compound & symmetry & functional & result \\
\hline
MoCr3 & Fm-3m & r2SCAN meta-GGA & elastic constant C11 360 GPa; elastic constant C12 45.4 GPa; elastic constant C44 99.9 GPa \\
C9H18N4O5 & P21 & r²SCAN+rVV10 & N 2p PDOS per atom integrated over occupied states 3.7; barycentre of the filled part of the N 2p band referenced to the valence band edge Ev -5.85 eV \\